When C7H14AgF3O3S4Si (P21) is calculated with r2SCAN+rVV10, the mean atoms-in-molecules (AIM) basin volume for Ag is 20.4 Å3, the mean atoms-in-molecules (AIM) basin volume for H is 6.6 Å3, the mean atoms-in-molecules (AIM) basin volume for Si is 4.5 Å3, the mean atoms-in-molecules (AIM) basin volume for C is 10.9 Å3, the mean atoms-in-molecules (AIM) basin volume for O is 16.6 Å3 and the mean atoms-in-molecules (AIM) basin volume for S is 17.8 Å3. When the Sn(110)/PbSe(110) interface is calculated with r2SCAN+rVV10 (remark: this method failed a lab check: work of separation), the work of separation W_sep is 0.80 J m⁻². When Sc7Mg2Co2 (#44) is calculated with r2SCAN, the enthalpy of formation is -0.04 eV atom⁻¹. We ran r2SCAN on Au5Sb (#12) and found that its Au 5d PDOS at EF (states/eV/Au atom) is 0.083, its Sb 5s PDOS at EF (states/eV/Sb atom) is 0.045 and its Sb 5p PDOS at EF (states/eV/Sb atom) is 0.47. We ran r2SCAN on ScNiAl2 (#63) and found that its imaginary part of the dielectric constant due to interband transitions at 0.5 eV is 34, its imaginary part of the dielectric constant due to interband transitions at 0.75 eV is 27, its imaginary part of the dielectric constant due to interband transitions at 1 eV is 18, its imaginary part of the dielectric constant due to interband transitions at 1.25 eV is 38, its imaginary part of the dielectric constant due to interband transitions at 1.5 eV is 30 and its imaginary part of the dielectric constant due to interband transitions at 2 eV is 19. When R-3m RbYS2(0001) on Fd-3m Ge(100) is calculated with r2SCAN+rVV10 with HSE06 band edges, the VBM of RbYS2 relative to Ge is -0.55 eV and the CBM of RbYS2 relative to Ge is 2.00 eV. We ran r2SCAN on SrRuSi3 (#107) and found that its imaginary part of the dielectric constant due to interband transitions at 3 eV is 9.7 and its imaginary part of the dielectric constant due to interband transitions at 5 eV is 8.0. We ran r2SCAN on HfAuB (#63) and found that its NN B–B separation is 1.81 angstrom, its first-neighbor distance r(Hf–B) is 2.48 angstrom and its first-neighbor distance r(Au–B) is 2.49 angstrom. When electrons in Ag2AuPS4 (#42) is calculated with HSE06 + spin-orbit coupling, the maximum PF/τ at room temperature is 11 ×10¹⁰ W/(m K² s), the maximum PF/τ at 600 K is 29 ×10¹⁰ W/(m K² s) and the maximum PF/τ at 900 K is 47 ×10¹⁰ W/(m K² s). We ran r2SCAN on In(IO3)3 (P63) (remark: without LO-TO splitting) and found that its top zone-centre optical mode is 841 1/cm. We ran a learned potential on Te67Ge22Si11 glass and found that its density ρ is 4.970 g/cc, its atomic density (N) is 28.626 atoms/nm³ and its mean number of nearest neighbours per atom is 2.716. When the rhombohedral CuTi2S4(0001) surface (terminated by a half layer of Ti over Cu and 3 S) is calculated with r2SCAN, the vacuum work function is 4.32 eV. We ran r2SCAN on Ti3RuCu2 (#123) and found that its Vzz(Ru) is -0.58 ×10²¹ V/m², its (Vxx − Vyy)/Vzz at the Ru site is 0.00, its size of the Ru NMR quadrupolar coupling CQ is 6.41 MHz, its highest-frequency Ru NQR line is 1.92 MHz, its Vzz(Cu) is 0.11 ×10²¹ V/m² and its (Vxx − Vyy)/Vzz at the Cu site is 0.00. When MgHfPt2 (#63) is calculated with r2SCAN, the DOS at the Fermi level (SOC included) is 0.49 per eV per atom and the cohesive energy per atom with spin-orbit coupling (SOC) is 5.52 eV atom⁻¹. We ran PBE0 on Hf on In's site next to W on In's site in InGaZnO4 (P2/m) (an ordered alloy) (remark: Hf_In–W_In(+4) may not be converged; W_In(+3) may not be converged) and found that its association energy (Hf_In^{•} + W_In^{•••} -> (Hf_In-W_In)^{••••}, positive if bound) is -0.53 eV. We ran HSE06 on BaPtTe (#194) and found that its computed electronic band gap is 0.00 eV. We ran PBEsol + spin-orbit coupling on Hf2Au (#139) and found that its intrinsic resistivity at 300 K is 32.0 uOhm cm. We ran HSE06 on CsPbI2Br (#62) (based on the r²SCAN-rVV10 crystal structure) and found that its computed Eg^dir is 2.38 eV. We ran r2SCAN on ZrMn2Cd3 (#123) and found that its net magnetization is 0.00 Bohr magnetons per atom. When Zr3Mo (Immm) is calculated with PET-MAD-S 1.6 (machine-learned potential), the frequency of the lowest Γ-point optical mode (negative values denote imaginary frequencies) is 77.99 1/cm. When antifluorite sodium oxide is calculated with r2SCAN, the first-neighbor distance r(Na–O) is 2.38 angstrom. We ran r2SCAN on Sr4AlRuO8 (Cmmm) and found that its size of the Ru NMR quadrupolar coupling CQ is 19.3 MHz and its highest-frequency Ru NQR line is 5.77 MHz. When K6Au2I3Cl (#12) is calculated with r2SCAN+rVV10, the Vzz(Cl) is -0.64 ×10²¹ V/m², the (Vxx − Vyy)/Vzz at the Cl site is 0.05, the size of the Cl NMR quadrupolar coupling CQ is 1.26 MHz and the highest-frequency Cl NQR line is 0.633 MHz. When NaIF6 (R-3) is calculated with r2SCAN, the density ρ is 3.905 g/cc, the mean nearest-neighbor separation is 2.088 angstrom, the lattice parameter a is 7.290 angstrom, the unit cell dimension c is 7.313 angstrom and the mean bond length between the Na site and its 12 nearest neighbours is 2.805 angstrom. When SrInAlGe2 (P3m1) is calculated with r2SCAN, the Sr 4d PDOS at EF (states/eV/Sr atom) is 0.037, the In 5s PDOS at EF (states/eV/In atom) is 0.027, the In 5p PDOS at EF (states/eV/In atom) is 0.024, the Al 3p PDOS at EF (states/eV/Al atom) is 0.020, the Ge 4s PDOS at EF (states/eV/Ge atom) is 0.010 and the Ge 4p PDOS at EF (states/eV/Ge atom) is 0.081. When TiNiCuGa (#216) is calculated with r2SCAN, the abs. cross section per particle volume (small sphere in water, 400–700 nm) is 11 μm²/μm³ and the abs. cross section per particle volume (small sphere in water, 700–1350 nm) is 5.7 μm²/μm³. When double perovskite Mn2FeSbO6 (600 K) is calculated with r2SCAN+U, the lattice thermal conductivity along the a axis within a single 100 nm grain is 1.8 W/(m K), the intragranular κ_lat along the b axis (grain size 100 nm) is 1.9 W/(m K) and the intragrain lattice thermal conductivity along c for a grain size of 100 nm is 1.8 W/(m K). We ran r2SCAN with spin-orbit coupling on LiAgHg2CdTe4 (#111) and found that its E_inv (r2SCAN, negative for inverted bands) is -0.02 eV. When Fr2AlTe3O12 (R-3m) is calculated with r2SCAN, the DOS at the Fermi level (SOC included) is 0.31 per eV per atom. We ran HSE06 on Cs3SeO4F (#140) and found that its computed electronic band gap is 6.17 eV. We ran HSE06 on Li3LaAs2 (#164) and found that its computed electronic band gap is 0.87 eV. We ran r2SCAN on α-lanthanum metaborate and found that its G-modulus is 56 GPa and its Young's modulus E is 147 GPa.